First-principles data

Sr2MnMoO6 [P21/c], at 300 K | r2SCAN+U | force from third-order IFCs as % of that from second-order IFCs at classical thermal displacements: 17 | 4ph percentage of the scattering rate of heat-carrying modes: 10 | Wigner coherence term as a percentage of total κ_L: 21
VW4Se10 [R3m], at 300 K | r2SCAN+rVV10 | force from third-order IFCs as % of that from second-order IFCs at classical thermal displacements: 13 | 4ph percentage of the scattering rate of heat-carrying modes: 3 | Wigner coherence term as a percentage of total κ_L: 0.00
ordered Sc0.125Ga0.875N [No. 8], T/K = 300 | r²SCAN | force from third-order IFCs as % of that from second-order IFCs at classical thermal displacements: 14 | 4ph percentage of the scattering rate of heat-carrying modes: 3
MgNiSiO4 olivine, T/K = 300 | r2SCAN+U | force from third-order IFCs as % of that from second-order IFCs at classical thermal displacements: 13 | 4ph percentage of the scattering rate of heat-carrying modes: 3 | Wigner coherence term as a percentage of total κ_L: 4